| Compound | Symmetry | Case | Method | Result |
|---|---|---|---|---|
| Mg2ZrAl | P4/mmm, No. 123 | - | r²SCAN | real relative permittivity (n² − k²) at 633 nm 3.4; ε″(633 nm) 17 |
| ScInSi2O7 | Imma, No. 74 | (001) biaxial strain, ε = -3% | r²SCAN | maximum distance from Si to its first-shell neighbors 1.784 angstrom; out-of-plane strain ε⊥ for the (001) orientation 1.895 % |
| LaTiSb2 | P4/nmm | - | r²SCAN+rVV10 | magnitude of the Ti quadrupole coupling constant 0.422 MHz; maximum titanium nuclear quadrupole resonance (NQR) frequency 0.090 MHz |
| FeCr2O8(NO2) | C2/m, No. 12 | - | HSE06 | theoretical VBM–CBM gap 3.1 eV |